Formula  Space group  System  Theory  Frequency of the lowest Γ-point optical mode (negative values denote imaginary frequencies) [1/cm]
CdHgZn2Se4  P-42m  +1.5% shear strain between [110] and [001]  r2SCAN  31.53
TiMnRhSn  F-43m  -  optB88-vdW  202.6